{"compound": "tetragonal Pt5CdP", "space_group": "P4/mmm, no. 123", "method": "PET-OMat-S (machine-learned potential)", "softest optical mode frequency at q = 0 (negative if unstable) [cm^-1]": 48.13}